{"formula": "LiGe3AsTe5", "sg": "Cm", "xc": "the study of doping limits (r2SCAN+rVV10, against HSE06's band edges)", "E_pin(p-type) − E_VBM [eV]": -0.06, "E_CBM − E_pin for n-type doping [eV]": 0.819}
{"formula": "ScInS3", "sg": "Fddd", "xc": "the study of doping limits (r2SCAN, against HSE06's band edges)", "E_pin(p-type) − E_VBM [eV]": 0.93, "E_CBM − E_pin for n-type doping [eV]": 0.18}
{"formula": "Mg7CdO8", "sg": "P4/mmm", "xc": "the study of doping limits (r2SCAN, against HSE06's band edges)", "E_pin(p-type) − E_VBM [eV]": -0.83, "E_CBM − E_pin for n-type doping [eV]": 1.58}